Computed values

- TaNb2Au6Ga3 (space group Cmmm, #65): DFT (PBEsol) unit cell volume 402.1 Å³, number of atoms in the cell 24, volume per atom 16.76 Å³
- CsZnN (space group Cmcm): r2SCAN meta-GGA conventional cell volume (12 atoms) 362.9 Å³
- CrCo2Ge (space group Fm-3m, #225): r2SCAN meta-GGA unit cell volume (16 atoms) 184.0 Å³
- Hf3SnO8 (space group P-43m, #215): revPBE unit-cell volume 138.4 Å³, number of formula units Z 1, volume per atom 11.53 Å³
- WSb2O6 (space group P21/c, #14): r2SCANh unit cell volume 250.9 Å³, number of formula units Z 2
- Mo2RuNi (space group P4/mmm, #123): rMS-RPBEl volume of the conventional unit cell (4 atoms) 54.82 Å³
- hexagonal tantalum disilicide: HSEsol volume of the conventional unit cell 127.4 Å³, number of atoms in the cell 9
- c-silicon: WC unit cell volume 163.4 Å³, number of atoms in the cell 8, volume per atom 20.43 Å³
- V2AlC (vanadium aluminum carbide) (space group R3m, #160): r2SCAN meta-GGA volume of the unit cell (hexagonal axes) 142.0 Å³, number of formula units Z 3
- Ta2NbRu (space group Fm-3m, #225): rMS-RPBEl cell volume (Z = 4) 263.5 Å³
- In2ZrCl6 (space group Fm-3m, #225): rev-vdW-DF2 unit cell volume (Z = 4) 991.1 Å³
- B2H5Cl (space group P21/m): r2SCAN+rVV10 cell volume (16 atoms) 184.6 Å³, volume per atom 11.54 Å³
- TiNbV (space group Fmm2, #42): r2SCAN meta-GGA cell volume V (Z = 4) 198.4 Å³
- Hf3SnSe8 (space group P2, #3): PBEsol+D3(BJ)-ATM unit cell volume 287.1 Å³, number of atoms in the cell 12
- RhIrGe2 (space group Pmn21): revTPSS volume of the unit cell (8 atoms) 119.1 Å³
- PbRu2O6 (space group P-31m, #162): r2SCAN meta-GGA cell volume 119.8 Å³, number of atoms in the cell 9